Calculated properties

Q: What does Boltzmann equation in the hybrid HSE06 give for HfWO4 (#141) (temperature: 300)?
A: The average phonon linewidth as a percentage of frequency at room temperature from a BTE calculation at the HSE06 level is 2.11 % and the wave-like tunneling fraction of κL at room temperature from the Boltzmann transport equation with HSE06 is 6.59 %.